Calculated properties

* FeUI₆ (space group C2/m): r²SCAN+U+rVV10 magnetic moment 0.00 μB per formula unit
* TiW₂Mn (space group F4̄3m): r²SCAN magnetic moment 0.00 μB per formula unit
* Sm₆Ge₂RuS₁₄ (space group P3): r²SCAN (remark: 4f moments left out) total spin moment 0.00 μB per formula unit
* Sc₃MoCo₄ (space group P4/mmm): r²SCAN (remark: another spin order may be lower) total spin moment 3.44 μB/formula unit